Calculated properties

Compound	Symmetry	Theory	Average Bader volume per La atom [Å³]	Average Bader volume per Co atom [Å³]	Average Bader volume per Ga atom [Å³]
Ga2Co4La3	C2/m, monoclinic	r²SCAN	24.0	17.2	20.1